Calculated properties

formula, symmetry, functional, remark, result
B2 LuZn, Pm3̄m, PBEsol, -, unit cell volume (2 atoms) 40.52 Å³
Be2Al3BS8, P-4, r²SCAN, -, unit cell volume 253.1 Å³; number of formula units Z 1
As₂HgNa₄, R3̄m, r²SCAN+rVV10, -, "unit cell volume (hexagonal axes, Z = 3) 579.6 Å³"
Al₃GePd₃Pt, R3, PBEsol, -, "unit cell volume (hexagonal axes, 24 atoms) 347.1 Å³"
FrRbTe₄, P4/mmm, r²SCAN+rVV10, -, unit cell volume (6 atoms) 249.3 Å³; volume per atom 41.55 Å³
CdMg₂Se₄Zn, I4̄2m, LDA, -, unit cell volume (16 atoms) 404.3 Å³
Br₄ClISc₂, Cm, vdW-DF2, -, unit cell volume (16 atoms) 537.5 Å³
Mo₃W₅, P4̄m2, HISS, -, unit cell volume 126.3 Å³; number of formula units Z 1
wurtzite-derived N₃PZn₂, -, PBE, -, unit cell volume (24 atoms) 258.0 Å³
Sn2GeSi3N8, Pm, r²SCAN, -, unit cell volume (14 atoms) 176.5 Å³; volume per atom 12.61 Å³
ZrReFe, Amm2, r²SCAN, -, unit cell volume (Z = 8) 389.5 Å³; volume per atom 16.23 Å³
Ta3TiC4, Cmmm, PBEsol, -, unit cell volume (16 atoms) 171.6 Å³; volume per atom 10.72 Å³
CdMgO₈Se₂, C2/m, PBE, -, unit cell volume 333.9 Å³; number of atoms in the cell 24
CdNV₃, Pm3̄m, r²SCAN, doubtful, unit cell volume (Z = 1) 65.81 Å³
AgGdLi₈, P4/mmm, r²SCAN, -, unit cell volume (20 atoms) 426.6 Å³; volume per atom 21.33 Å³
AlAu, P6/mmm, PBEsol, -, unit cell volume 114.4 Å³; number of formula units Z 3